Task: estimate the r²SCAN result for Ca2Pt4AlSn3 (P-4m2).
Answer: N(E_F) including spin-orbit coupling 0.49 per eV per atom